DFT results

Calculations on TaBaAsO<sub>6</sub> (P312) with r2SCAN meta-GGA yield a CBM effective mass of 0.70 mₑ.

Calculations on K<sub>8</sub>Sb<sub>2</sub>Po (Immm) with r2SCAN+rVV10 yield a CBM effective mass of 0.19 mₑ.

Calculations on SnAl<sub>2</sub>SrO<sub>6</sub> (R3) with DFT (PBEsol) yield a CBM effective mass of 0.36 mₑ.

Calculations on Tl<sub>4</sub>GeS<sub>4</sub> (Cc) with r2SCAN+rVV10 yield a CBM effective mass of 0.66 mₑ.

With r2SCAN+rVV10, we obtain for ZrBaSe<sub>3</sub> (Pm-3m) a CBM effective mass of 0.24 mₑ.

Calculations on PuLaNa<sub>2</sub>Se<sub>4</sub> (P2/m) with r2SCAN+rVV10 yield a CBM effective mass of 12.00 mₑ.

With r2SCAN meta-GGA, we obtain for HfSrP<sub>2</sub>O<sub>8</sub> (P-3) a CBM effective mass of 0.72 mₑ.

Calculations on SnAg<sub>2</sub>SiTe<sub>4</sub> (Fmm2) with r2SCAN+rVV10 yield a CBM effective mass of 0.22 mₑ.

With r2SCAN, without spin-orbit coupling, over all directions, we obtain for cubic HfO<sub>2</sub> a CBM effective mass of 0.91 mₑ.

Calculations on TlNaCl<sub>3</sub> (R3) with r2SCAN+rVV10 yield a CBM effective mass of 5.00 mₑ.

With rVV10, we obtain for Pt<sub>2</sub>Si<sub>2</sub>S<sub>5</sub>O (Cm) a CBM effective mass of 0.49 mₑ.

Calculations on LaCN<sub>2</sub>Cl (P2<sub>1</sub>/m) (-1.2% biaxial strain in the (001) plane) with vdW-DF yield a CBM effective mass of 2.65 mₑ.

Calculations on Tb2S3 (Pnma) with r2SCAN meta-GGA yield a CBM effective mass of 0.39 mₑ.

Calculations on KPd(SO4)2 (C2/m) with r2SCAN meta-GGA yield a CBM effective mass of 2.20 mₑ.

Calculations on ordered K<sub>0.75</sub>Na<sub>0.25</sub>H (Cmmm) with r2SCAN meta-GGA yield a CBM effective mass of 0.53 mₑ.

With r2SCAN+rVV10, we obtain for BiErI<sub>6</sub> (C2) a CBM effective mass of 1.30 mₑ.